Calculated properties

* BaSrSi (space group Pnma, orthorhombic): DFT (r2SCAN) theoretical VBM–CBM gap 0.71 eV
* ZrO2/largely disordered BeTa interface: r²SCAN with HSE06 band edges (remark: a learned potential made the glass; doubtful) ΦBp 4.085 eV
* MoPt (space group Pmma, orthorhombic), biaxially strained by -0.8% in the (010) plane: MEAM (force field) (remark: without LO-TO splitting) highest phonon wavenumber at q = 0 (without LO–TO splitting) 356 cm⁻¹
* 1T-VS2 (space group P-3m1), (01-13) surface, ending in S over V: r²SCAN+rVV10 isotropic surface stress f (tensile positive) 0.5 N/m
* Y3Si2 (space group P4/mbm, tetragonal), neutral V_Y defect (6-fold site), yttrium-rich, 30 atoms/cell: mBEEF (remark: doubtful: it includes the strain energy of another functional's geometry) formation energy E_f 2.61 eV
* Ti2Os (space group P-3m1, trigonal): DFT-LDA (remark: doubtful) mean atomic volume 14.5 A^3/atom
* tetragonal AgInS2(110)/tetragonal InGaAs2(112) [zincblende (110)] heterojunction, lattice match 2: r²SCAN+rVV10 with dielectric-dependent hybrid r²SCAN band edges (remark: not checked against measurements) band offset VBM(AgInS2) − VBM(InGaAs2) -1.05 eV, band offset CBM(AgInS2) − CBM(InGaAs2) 0.12 eV
* Cr(SeO3)2 (space group P21/c, monoclinic): r²SCAN+U net spin moment 0.22 μB per atom
* Al2MoO6 (space group P42/mnm, tetragonal), Mo_Al defect: r²SCAN with HSE06 band edges (remark: further charges may be stable; Its formation energy is below zero at every Fermi level, so either the crystal takes up this defect in bulk, or a competing phase that would limit it isn't listed) (3+/2+) CTL above the VBM 1.26 eV, (3+/2+) CTL below the CBM 0.94 eV
* RuGa on diamond(111): r²SCAN with HSE06 band edges (remark: this method failed its lab check) ΦBn 3.92 eV, ΦBp 1.37 eV
* Ru2Ni5Ge2Si2 (space group P3m1), Mn substituting for Ni (next to 1 Ge, 3 Ni, 6 Ru and 4 Si), 1 in 15: optB86b-vdW (remark: doubtful: it includes the strain energy of another functional's geometry) substitutional energy 0.53 eV
* TlCuMnCl6 (space group C2, monoclinic): r²SCAN+U+rVV10 conduction-band effective mass 3.10 m₀
* NaAc2USe6 (space group R3, rhombohedral): r²SCAN+rVV10 per-atom electron population of the occupied Ac(6d) states 1.7, per-atom electron population of the occupied Ac(5f) states 0.4, band center ε_5f − E_VBM of occupied Ac states -2.54 eV, per-atom electron population of the occupied U(6d) states 2.6, per-atom electron population of the occupied U(5f) states 2.8, band center ε_5f − E_VBM of occupied U states -0.60 eV
* Ba2Ga2Al3 (space group C2/m): DFT (r2SCAN) bulk resistivity times mean free path along the axis where the product is largest 57.2 ×10⁻¹⁶ Ω m²
* double perovskite Mn2CrSbO6: r²SCAN+U net spin moment 0.00 μB per atom
* Ba2SrAu6 (space group P6/mmm, hexagonal): DFT (r2SCAN) C_abs/V of a small sphere in water (400–700 nm) 22 μm²/μm³, C_abs/V of a small sphere in water (700–1350 nm) 13 μm²/μm³